First-principles data

bilayer with Sb2Te3 on top of phosphorene by r2SCAN+rVV10 with HSE06 band edges -> electron barrier from the lower sheet into the upper -0.676 eV
WS2 on GaSe by r2SCAN+rVV10 with HSE06 band edges -> electron barrier from the lower sheet into the upper -0.435 eV
bilayer with GaSe on top of GeH by r2SCAN+rVV10 with HSE06 band edges -> electron barrier from the lower sheet into the upper -0.190 eV
bilayer with WSe2 on top of BiClTe by r2SCAN+rVV10 with HSE06 band edges -> electron barrier from the lower sheet into the upper 0.893 eV
MoSeTe on WSeTe by r2SCAN+rVV10 with HSE06 band edges -> electron barrier from the lower sheet into the upper -0.196 eV
bilayer with WSi2N4 on top of SnSe2 by r2SCAN+rVV10 with HSE06 band edges (remark: unreliable, as it has next to no gap) -> electron barrier from the lower sheet into the upper 2.07 eV
bilayer with WTe2 on top of BiITe by r2SCAN+rVV10 with HSE06 band edges (remark: unreliable, as it has next to no gap) -> electron barrier from the lower sheet into the upper 0.991 eV